Computed values

With DFT-HSE06, we obtain for Li2MoO4 (Fd-3m) a volume of the unit cell of 599.8 Å³ and a number of formula units Z of 8.

With DFT-r2SCAN, we obtain for PdGaRhO6 (P42nm, No. 102) a volume of the unit cell of 186.1 Å³, a number of formula units Z of 2 and a volume per atom of 10.34 Å³.